Calculated properties

rhombohedral CsICl2 (01-12)/chalcopyrite CuAlTe2 (103) stack by r²SCAN+rVV10 → work of separation 0.62 J/m², shortest distance across 2.15 Å, interface dipole 0.00 eV
cesium hexachlorogermanate (Fm-3m), fluorine on the chlorine site (F_Cl), at the chemical potential limit most favorable to the defect by r²SCAN+rVV10 with HSE06 band edges → formation energy with Fermi level in mid gap 0.14 eV
amorphous indium-oxygen (40 at.% In and 60 at.% O), selenium on the oxygen site (Se_O), mean of the individual site values by DFT-HSE06 (remark: this method failed its lab check; a learned potential made the glass) → transition level above valence band (+1/0) 1.28 eV, transition level below conduction band (+1/0) 0.85 eV, transition level above valence band (+2/0) 1.86 eV, transition level below conduction band (+2/0) 0.26 eV
K3SbSe4 (R3c) by DFT-HSE06 → calculated band gap 2.39 eV
ordered Ba0.2Sr0.4Ca0.4O (C2/m) by DFT-HSE06 → energy of formation -2.76 eV per atom
K4CeAc3O8 (R-3m) by DFT-HSE06 → sizes of the largest moments within atomic spheres (Ce) 0.94 μB
cubic RbCaF3 (110)/tetragonal CuGaTe2 (110) interface by r²SCAN+rVV10 with HSE06 band edges → valence offset (film less substrate) -5.34 eV, conduction offset (film less substrate) 2.18 eV
magnesioferrite (magnesium ferrite), (310)-oriented surface, a half-occupied layer of FeO2 termination above O, from the bulk band edges by r²SCAN+U → surface electron affinity 4.27 eV
Ca2Pt2Ga3Sn (Cm) by DFT-r2SCAN → width of hyperbolic range 0.00 eV, mean interband ε2 from 800 to 2500 nm 29
strontium dialuminate (C2/c), O 1s XPS peak by DFT-HSE06 → binding energy from the valence band top 527.60 eV
Ca3In2Al (P4/mmm) by DFT-HSE06 → calculated band gap 0.00 eV
PtBe4Al (F-43m) by DFT-r2SCAN → elongation of the equilibrium shape 1, flatness of the equilibrium shape 1, share of the equilibrium shape on its main form of face 44 %, mean surface energy of the equilibrium shape 1.597 J/m², formation energy of a 5 nm particle -0.348 eV per atom, sphericity of the equilibrium shape 0.96
Pd12Ga3Sn (P4/mmm) by DFT-r2SCAN → calculated band gap 0.00 eV
LiVSe2 (R3m), +1.5% (0001) biaxial strain, out-of-plane dimension fixed by DFT (LDA) → hole mass (harmonic mean over directions) 1.189 m_e, energy relative to the unstrained cell 4.356 meV/atom, mean in-plane stress, positive in tension 2.977 GPa
Ta3Mo2Fe (P4/mmm) by DFT-r2SCAN → transverse speed of sound in a polycrystal 2.441 km/s, elastic Debye temperature 323.9 K
Cs3Pb2NpS6 (C2/m) by r²SCAN+rVV10 → electron density of states mass 9.4 m_e, effective density of conduction states at 300 K 7.2e+20 per cm³, distance to the next conduction band of its spin 0.00 eV, hole mass 2.3 m_e, hole density of states mass 4.0 m_e, effective density of valence states at 300 K 2e+20 per cm³